crystal; symmetry; case; method; result
C2LaNSc2; P-3m1, #164; keeping the LaSc2NO2 lattice; HISS; density of electronic states g(E) within roughly 0.2 eV on either side of the Fermi level 0.678 states/eV per atom
FePtTiZn; F-43m, #216; -; LDA; density of electronic states g(E) within roughly 0.4 eV on either side of the Fermi level 0.406 states/eV per atom